DFT results

1. Co2Pd2GaSb [P-6m2, #187]: MACE-MPA-0 (machine-learned potential) incompressibility 152 GPa
2. Pb4CdS4Se [R3m, #160]: SevenNet-l3i5 (machine-learned potential) incompressibility 48 GPa
3. SrMg7Zn5 [Imm2, #44]: r2SCAN meta-GGA incompressibility 49 GPa
4. CsZnP [P-6m2, #187]: GGA-PBEsol incompressibility 39 GPa
5. Sc11ZrCo7B16 [P6/mmm, #191]: r2SCAN meta-GGA incompressibility 165 GPa
6. CaYCo4P4 [P4/mmm]: r2SCAN meta-GGA incompressibility 130 GPa
7. MgZn3O4 [Pmn21]: r2SCAN meta-GGA incompressibility 143 GPa
8. SnGeO4 [Cmmm, #65]: r2SCAN meta-GGA incompressibility 230 GPa